Crystal  Symmetry  Functional  Result
orthorhombic intermetallic Ba5NiPd3Cu  Cmc2_1, #36  r²SCAN  unit cell volume 1226 Å³; number of formula units Z 4
Ru3PdAl4  Pmmm  r²SCAN  unit cell volume (Z = 1) 107.3 Å³
monoclinic magnesium lead tin sulfide MgPb2SnS4  C2/m, #12  r²SCAN  unit cell volume 383.1 Å³; number of formula units Z 2; volume per atom 23.94 Å³
monoclinic iron indium vanadium oxide FeInV2O8  C2/m, #12  r2SCAN+U  unit cell volume 625.0 Å³; number of formula units Z 4